First-principles data

We ran r2SCAN on HfScSn$_{4}$ (space group Amm2) and found that its colour CIELAB (L*) is 80, its colour CIELAB (a*) is 0.00, its colour CIELAB (b*) is 1 and its colour CIELAB (C*) is 1.